r2SCAN run on RuPtW in P4/nmm finished: conventional cell volume (Z = 2) = 89.29 Å³
HSEsol run on CuAu-I ordered GaInAs2 in P-4m2 finished: conventional cell volume = 99.40 Å³, number of formula units Z = 1